DFT results

According to r²SCAN, Ni6Rh2Zn (C2/m) has an ωp of 4.36 eV, an rms Fermi velocity ⟨v_F²⟩^(1/2) of 3.16 ×10⁵ m/s, a ρ0 × λ of 11.5 ×10⁻¹⁶ Ω m², a ħω_p,min of 3.95 eV, an ωp,max of 4.68 eV and a ρλ product along the best axis of 10.6 ×10⁻¹⁶ Ω m².

According to r²SCAN+rVV10, Zr2CBi2 (R-3m) has an ωp of 5.32 eV, an rms Fermi velocity ⟨v_F²⟩^(1/2) of 8.65 ×10⁵ m/s, a ρ0 × λ of 15.9 ×10⁻¹⁶ Ω m², a ħω_p,min of 1.48 eV, an ωp,max of 6.43 eV and a ρλ product along the best axis of 11.1 ×10⁻¹⁶ Ω m².